Within r2SCAN, orthorhombic CaMg2Au (space group Cmcm) is found to have a L* of 84, an a* (CIELAB colour) of 5, a CIELAB b* of -4 and a C*ab of 7.

trigonal Ta3RhBe8 (space group P3m1) was studied in r2SCAN, where its L* equals 79, its a* (CIELAB colour) equals 0.00, its CIELAB b* equals 2 and its C*ab equals 2.

Within r2SCAN, Y2Sc2Si2N (space group I4/mmm) is found to have a L* of 74, an a* (CIELAB colour) of -2, a CIELAB b* of 9 and a C*ab of 9.

rhombohedral Sc2AgZn16 (space group R3m) was studied in r2SCAN, where its L* equals 79, its a* (CIELAB colour) equals 0.00, its CIELAB b* equals -5 and its C*ab equals 5.

tetragonal Mg2NiAu4 (space group I4/mmm) was studied in r2SCAN, where its L* equals 87, its a* (CIELAB colour) equals -2, its CIELAB b* equals 0.00 and its C*ab equals 2.

Within r2SCAN, LaAg6Ga2 (space group P4/mmm) is found to have a L* of 86, an a* (CIELAB colour) of 0.00, a CIELAB b* of 3 and a C*ab of 3.

cubic LiSc2Ir (space group Fm-3m) was studied in r2SCAN, where its L* equals 71, its a* (CIELAB colour) equals -1, its CIELAB b* equals 6 and its C*ab equals 6.

Within r2SCAN, cubic CuTi4S8 (space group F-43m) is found to have a L* of 66, an a* (CIELAB colour) of -8, a CIELAB b* of 9 and a C*ab of 12.

Within r2SCAN, cubic Ag3In8Ga (space group Pm-3m) is found to have a L* of 93, an a* (CIELAB colour) of 0.00, a CIELAB b* of 1 and a C*ab of 1.

Within r2SCAN, monoclinic ScMgAu4 (space group C2/m) is found to have a L* of 76, an a* (CIELAB colour) of 3, a CIELAB b* of 7 and a C*ab of 8.

tetragonal CaLa2Pd9 (space group P4/mmm) was studied in r2SCAN, where its L* equals 75, its a* (CIELAB colour) equals -1, its CIELAB b* equals 0.00 and its C*ab equals 1.

Within r2SCAN, TaNiAs (space group Pnma) is found to have a L* of 75, an a* (CIELAB colour) of 2, a CIELAB b* of 2 and a C*ab of 3.

Within r2SCAN, monoclinic SrLa8Co2 (space group C2/m) is found to have a L* of 82, an a* (CIELAB colour) of -2, a CIELAB b* of 4 and a C*ab of 4.

Within r2SCAN, hexagonal Ti4AuGeC2 (space group P-6m2) is found to have a L* of 76, an a* (CIELAB colour) of -5, a CIELAB b* of 5 and a C*ab of 7.

Within r2SCAN, SrMnFeP2 (space group I-4m2) is found to have a L* of 70, an a* (CIELAB colour) of -1, a CIELAB b* of 7 and a C*ab of 7.

tetragonal CaLaSe2 (space group I41/amd) was studied in r2SCAN+rVV10, where its L* equals 42, its a* (CIELAB colour) equals 9, its CIELAB b* equals 7 and its C*ab equals 12.

Y2Co3Si (space group P63/mmc) was studied in r2SCAN, where its L* equals 80, its a* (CIELAB colour) equals 1, its CIELAB b* equals 3 and its C*ab equals 4.

La5RhZn4 (space group P4/mmm) was studied in r2SCAN, where its L* equals 81, its a* (CIELAB colour) equals -5, its CIELAB b* equals 0.00 and its C*ab equals 5.

Within r2SCAN, tetragonal TiTa2Nb5 (space group I4/mmm) is found to have a L* of 75, an a* (CIELAB colour) of 4, a CIELAB b* of -2 and a C*ab of 4.

Within r2SCAN, Nb6PdAu (space group Cmmm) is found to have a L* of 86, an a* (CIELAB colour) of -1, a CIELAB b* of 9 and a C*ab of 9.

Within r2SCAN, orthorhombic YZr2Ru (space group Immm) is found to have a L* of 79, an a* (CIELAB colour) of -1, a CIELAB b* of 2 and a C*ab of 2.

orthorhombic Hf3Co2Cu (space group Cmmm) was studied in r2SCAN, where its L* equals 72, its a* (CIELAB colour) equals 2, its CIELAB b* equals 0.00 and its C*ab equals 2.

Within r2SCAN, hexagonal GdCd3 (space group P63/mmc) is found to have a L* of 81, an a* (CIELAB colour) of -2, a CIELAB b* of 6 and a C*ab of 7.

Within r2SCAN, orthorhombic Zr2B (space group Cmcm) is found to have a L* of 76, an a* (CIELAB colour) of 2, a CIELAB b* of 6 and a C*ab of 7.

La4Ni3Au (space group Pmm2) was studied in r2SCAN, where its L* equals 79, its a* (CIELAB colour) equals 1, its CIELAB b* equals 2 and its C*ab equals 2.

La2Rh5SnB2 (space group P4/mbm) was studied in r2SCAN, where its L* equals 72, its a* (CIELAB colour) equals -1, its CIELAB b* equals 0.00 and its C*ab equals 1.

AgPaS3 (space group Pmc21) was studied in r2SCAN, where its L* equals 67, its a* (CIELAB colour) equals -2, its CIELAB b* equals 6 and its C*ab equals 6.

Within r2SCAN, Nb4GeC2N (space group P-6m2) is found to have a L* of 77, an a* (CIELAB colour) of 0.00, a CIELAB b* of 2 and a C*ab of 2.

Within r2SCAN, monoclinic Zr2RhCu (space group P21/m) is found to have a L* of 77, an a* (CIELAB colour) of 1, a CIELAB b* of 4 and a C*ab of 5.

cubic Y4Rh7Ge6 (space group Im-3m) was studied in r2SCAN, where its L* equals 79, its a* (CIELAB colour) equals -1, its CIELAB b* equals 8 and its C*ab equals 8.

Sr2GeSi (space group Amm2) was studied in r2SCAN, where its L* equals 70, its a* (CIELAB colour) equals -6, its CIELAB b* equals 0.00 and its C*ab equals 6.

HfNbAs2Te2 (space group Imm2) was studied in r2SCAN, where its L* equals 72, its a* (CIELAB colour) equals 1, its CIELAB b* equals -3 and its C*ab equals 3.